First-principles data

Within PBE, MnCoB2P2 (Pm) (remark: another spin order may be lower) is found to have a magnetic moment per formula unit of 1.17 μB.

Within r2SCAN, LuFe4Ge2 (Pnnm) is found to have a magnetic moment per formula unit of 9.61 μB.

wolframite-type ScNbO4 was studied in r2SCAN, where its magnetic moment per formula unit equals 0.00 μB.

Within r2SCAN, Ca2CoPdN (P4/mmm) is found to have a magnetic moment per formula unit of 0.00 μB.

Within AM05, MnPdNi2 (C2/m) (remark: another spin order may be lower) is found to have a magnetic moment per formula unit of 4.96 μB.

Within r2SCAN+U+rVV10, Hg2MnF6 (P-1) is found to have a magnetic moment per formula unit of 0.00 μB.

FrFeF6 (R-3m) was studied in PBEsol (remark: other calculations of this phase find no net moment), where its magnetic moment per formula unit equals 3.00 μB.

cubic LaCuO3 was studied in r2SCAN+U, where its magnetic moment per formula unit equals 0.00 μB.

Within r2SCAN, Fe3Ni3SbAs2 (P-62m) (remark: not the ground state) is found to have a magnetic moment per formula unit of 8.53 μB.

Within MS-PBEl, RaFe2Bi2 (I4/mmm) (remark: another spin order may be lower) is found to have a magnetic moment per formula unit of 5.18 μB.

WOs7 (P-6m2) was studied in r2SCAN, where its magnetic moment per formula unit equals 0.00 μB.

Sr2Zr2N2S3 (C2/m) was studied in r2SCAN, where its magnetic moment per formula unit equals 0.00 μB.

BaZnF4 (I41/a) was studied in r2SCAN, where its magnetic moment per formula unit equals 0.00 μB.

Within r2SCAN, LuThSe2 (R-3m) is found to have a magnetic moment per formula unit of 0.00 μB.

Rb3FeF6 (Fm-3m) was studied in r2SCAN+U, where its magnetic moment per formula unit equals 0.00 μB.

MnCoPtAu (Pmmm) was studied in r2SCAN (remark: not the ground state; doubtful: the run may have ended in a false, metastable or unconverged electronic or spin state), where its magnetic moment per formula unit equals 1.99 μB.

NiNF (P-3m1) was studied in r2SCAN+rVV10, where its magnetic moment per formula unit equals 1.00 μB.

Within r2SCAN, VPd8Cu2 (C2/m) is found to have a magnetic moment per formula unit of 0.97 μB.

SrCo2Ga9 (P6/mmm) was studied in PBE, where its magnetic moment per formula unit equals 0.00 μB.

GaSeBr (P63mc) was studied in HSE06+D3, where its magnetic moment per formula unit equals 0.00 μB.

Within r2SCAN, Ag2PbInF8 (P-1) is found to have a magnetic moment per formula unit of 1.00 μB.

CuMnPO4 (Cmcm) was studied in r2SCAN+U, where its magnetic moment per formula unit equals 0.00 μB.

Within r2SCAN, LiBiW2O8 (P2/c) is found to have a magnetic moment per formula unit of 0.00 μB.

Within r2SCAN, Sr2HfO4 (Pbca) is found to have a magnetic moment per formula unit of 0.00 μB.

Within PBE, TiVOsSi (F-43m) is found to have a magnetic moment per formula unit of 0.00 μB.

cubic perovskite SrCoO3 (Pm-3m) was studied in HSE06, where its magnetic moment per formula unit equals 4.17 μB.

La2ScMg (Fm-3m) was studied in PBEsol, where its magnetic moment per formula unit equals 0.00 μB.

Mn2SeS (R-3m) was studied in r2SCAN+rVV10, where its magnetic moment per formula unit equals 0.00 μB.

Lu2Ni5C3 (P4/mbm) was studied in r2SCAN, where its magnetic moment per formula unit equals 0.00 μB.

MnCoZn2 (I4/mmm) was studied in SOGGA (remark: other calculations of this phase find no net moment), where its magnetic moment per formula unit equals 4.59 μB.

Within PBEsol, Ba2Bi (I4/mmm) is found to have a magnetic moment per formula unit of 0.00 μB.

BeCo (Pm-3m) was studied in PBEsol, where its magnetic moment per formula unit equals 0.38 μB.